Simulation summary

crystal, space group, system, theory, μe in the photodiode [cm² V⁻¹ s⁻¹], mobility μp of holes in the photodiode material [cm² V⁻¹ s⁻¹]
Bi2LaO3Cl3, P4/nmm, "wavelength: 248, thickness: 2000, diameter: 80, bias: 5, gap: HSE06, bands: semilocal", AMSET (on r2SCAN's bands), 19.9, 1.2
BiSbS3, Pnma, -, AMSET (on HSE06's bands), 53.1, 7.1